Simulation summary

TaRhO₄ (I4₁md); strained cells' stresses (r²SCAN); AMSET input longitudinal modulus 375 GPa
In₂ZnAg₂S₅ (Cm); strained cells' stresses (r²SCAN); AMSET input longitudinal modulus 86 GPa
PtS₂ (P-3m1), temperature: 600, bands: hse06, carriers: holes, doping: 19; strained cells' stresses (r²SCAN+rVV10); AMSET input longitudinal modulus 97 GPa